Computed values

Compound  System  Functional  Acceptor ionisation energy (EA − EV) [eV]
thoreaulite (SnTa2O6)  O self-interstitial (O_{i})  r2SCAN, against HSE06's band edges  1.57